Computed values

MnAu4 in Immm, orthorhombic by r²SCAN → mean Mn Bader volume 11.0 Å3, mean Au Bader volume 18.8 Å3
Cu3VTe3S in R3m, rhombohedral, p-type carriers by r2SCAN+SOC (remark: The undoped crystal's own electrons and holes change the coefficient by 10 μV/K or more up to 10¹⁸ per cm³ at 600 K and up to 10¹⁹ at 900 K, and the second set's often at heavier doping and lower temperature too. Those values hang on the gap, and on giving electrons and holes the same relaxation time. r2SCAN usually makes a gap too narrow. HSE06 gives these bands a gap of 0.99 eV) → peak τ-scaled power factor σS²/τ at room temperature 8.1 ×10¹⁰ W/(m K² s), peak τ-scaled power factor σS²/τ at 600 K 23 ×10¹⁰ W/(m K² s), peak τ-scaled power factor σS²/τ at 900 K 35 ×10¹⁰ W/(m K² s)
TaPtCu4 in F-43m, cubic by r²SCAN → DOS at E_F with SOC 0.57 per eV per atom, atomization energy per atom with SOC 4.90 eV per atom
CsErHgS3 in Cmcm, orthorhombic by r2SCAN+rVV10 → first-neighbor distance r(Hg–S) 2.45 Å, first-neighbor distance r(Er–S) 2.76 Å, first-neighbor distance r(Cs–S) 3.48 Å
WPt5Zn4 in P4/mmm, tetragonal by r²SCAN → ħω_p (intraband, unscreened) 5.67 eV, lowest principal unscreened plasma frequency 4.88 eV, −ε_1/ε_2 at 633 nm 0.38, absorptance averaged over the solar spectrum in the opaque limit 34 %, VLT (10 nm film) 24 %, bandwidth of hyperbolic dispersion 0.00 eV
Ag2ZnI4 in Pmn21, orthorhombic, (010) surface, outermost layer Ag2I2, subsurface Zn, from the bulk band edges by r2SCAN+rVV10 → valence band maximum below the vacuum level 6.25 eV
ordered Rb0.5Li0.5BCl4 in R-3, rhombohedral by r²SCAN → computed electronic band gap 6.77 eV
monoclinic Ga2S3 in Cc, Sn on Ga's site, site 4a at 0 0.07 0 by r2SCAN with HSE06 band edges → (+/0) defect level above the top of the valence band 1.75 eV, (+/0) defect level below the bottom of the conduction band 1.20 eV, (0/−) defect level above the top of the valence band 1.94 eV, (0/−) defect level below the bottom of the conduction band 1.00 eV
ordered CsSr0.5Ca0.5H3 in Fm-3m, cubic by PBEsol → bulk modulus B 23 GPa
Zr_Ti substitutional defect at the Si(110)/C49-TiSi2(021) interface, 1.19 × 10¹⁴ atoms per square centimeter by r²SCAN (remark: an idealized interface; this method failed its lab check) → electron barrier height 0.39 eV, φ_B,p 0.39 eV
a-Si0.86Al0.14OxNy (N/(N+O) = 0.59) by r2SCAN with HSE06's shift (remark: a learned potential made the glass) → computed optical band gap E_g from the Tauc plot 4.695 eV, real part of the refractive index at 633 nm 1.841
BaNi3Se4 in P21/c, monoclinic by r²SCAN → atomic volume 21.8 Å^3/atom
gamma-BaAlF5 in P21, electrons by HSE06+SOC → S (300 K, doping 1e+18 cm⁻³) -404 μV K⁻¹, S (300 K, doping 1e+19 cm⁻³) -214 μV K⁻¹, S (300 K, doping 1e+20 cm⁻³) -68 μV K⁻¹
Gd3Y5O12 in P1, triclinic by r2SCAN and HSE06 → static dielectric constant κ 13.1
Li2CoSnS4 in Pc by r2SCAN and PBEsol+U → largest longitudinal component of the piezoelectric stress tensor in any direction 0.23 C/m2, highest longitudinal piezoelectric charge constant d 4.6 pC/N, largest piezoelectric shear constant d 7.4 pC/N, magnitude of the hydrostatic piezoelectric coefficient d_h 0.5 pC/N, largest longitudinal open-circuit electric field per unit uniaxial stress 61.0 mV m/N, maximum thickness-mode electromechanical coupling coefficient k_t² 0.9 %
C2H12Cl4N6Zn in P-1, triclinic by r2SCAN+rVV10 → Zn 3d orbital occupancy per atom 10, occupied Zn 3d band centre relative to the VBM -4.74 eV, C 2p orbital occupancy per atom 1.8, occupied C 2p band centre relative to the VBM -6.16 eV, N 2p orbital occupancy per atom 4.2, occupied N 2p band centre relative to the VBM -5.02 eV
Y2Cu2Zn in Immm, on the lattice of Y2Pt2Zn by TPSS → density of states N(E) averaged over approximately E_F ± 0.2 eV 0.829 states/eV per atom
Mg2ZnSn5O8 in Pmm2, orthorhombic, lithium on the magnesium site (site 2 of 2), substituted fraction x = 1/4 by MACE-MPA-0 (machine-learned potential) (remark: doubtful: it includes the strain energy of another functional's geometry) → substitutional energy 0.77 eV
Pr2(HPO3)3·H2O in P21/c, monoclinic, interstitial oxygen, assuming phase equilibrium with the bulk decomposition products by r2SCAN with HSE06 band edges → defect formation enthalpy with the Fermi energy at midgap 4.09 eV
ordered Sr0.2Ca0.8Pd in P4/mmm, tetragonal by r²SCAN → D(E_F) 0.33 per eV per atom
Y2(CO3)3 in I213, cubic, missing oxygen atom by DD-RSH-CAM → (2+/+) defect level above the top of the valence band 4.53 eV, (2+/+) defect level below the bottom of the conduction band 5.92 eV, (+/0) defect level above the top of the valence band 5.23 eV, (+/0) defect level below the bottom of the conduction band 5.23 eV, (0/−) defect level above the top of the valence band 8.80 eV, (0/−) defect level below the bottom of the conduction band 1.66 eV
Zn5Te4S in Imm2, S vacancy, in the growth that favours it most by r2SCAN+rVV10 with HSE06 band edges → E_form at the VBM (q = +2) 0.50 eV, E_form at the VBM (q = +1) 1.52 eV, E_form at the VBM (q = 0) 1.64 eV
KCoNpS3 in P21/m, monoclinic by r²SCAN → magnetic moment per atom 0.00 μ_B/atom
ScSb3S6 in Cmc21, orthorhombic by r2SCAN+rVV10 → magnetic moment per atom 0.00 μ_B/atom
Sr4Sb2Se in I-42d, temperature: 300, bands: hse06, carriers: electrons, doping: 19 by phonons at Γ and the response to a field (r2SCAN+rVV10) → static permittivity entered in the AMSET transport calculation 18.2, effective polar optical phonon energy 18 meV
a-SiO2-SrO-CaO (24 mol% SrO and 16 mol% CaO, balance SiO2) by r2SCAN+rVV10 (remark: a learned potential made the glass; this method failed its lab check; its conductivities tend to be low) → κ_AF at 600 K 0.807 W/(m K)
RbAgO(101) [I4/mmm]/MoSe2(0001) [P63/mmc] heterostructure, coincidence cell 2 by r2SCAN+rVV10 with HSE06 band edges → barrier height for holes going from the film to the substrate 0.331 eV, barrier height for electrons going from the substrate to the film 1.81 eV
Sc8AsP3Te3 in R-3m by r²SCAN → 400–700 nm absorption cross section per volume of a sphere in water in the small-particle limit 12 μm²/μm³, 700–1350 nm absorption cross section per volume of a sphere in water in the small-particle limit 11 μm²/μm³
Y4CoB14 in P4/mnc, tetragonal by r²SCAN → V_zz(Y) -5.83 ×10²¹ V/m², EFG asymmetry parameter η at the Y site 0.24, V_zz(Co) 6.61 ×10²¹ V/m², EFG asymmetry parameter η at the Co site 0.00, abs(C_Q) for Co 67.1 MHz, max. NQR freq. (Co) 14.4 MHz
Heusler Ru2TiGa in Fm-3m by r²SCAN → phonon cutoff energy 36 meV
Ta2Ir2SnGe in Pm by r²SCAN → splitting of the top two valence bands 0.01 eV
Hf2Pd3Ag in P4mm, tetragonal by HSEsol → computed electronic band gap 0.00 eV